First-principles data

According to r²SCAN, orthorhombic RbSrCd₄ (No. 51) has a total spin moment per formula unit of 0.00 μB.
According to PBEsol, Mn2FeCo (R3m) (remark: another spin order may be lower) has a magnetic moment of 1.00 μB per formula unit.
According to r²SCAN, TiOF (Pmn21) has a net moment of 1.00 μB per formula unit.
At the PBEsol level, orthorhombic MgVO₃ (No. 63) (remark: other calculations of this phase find no net moment) shows a net moment of 1.0 μB per formula unit.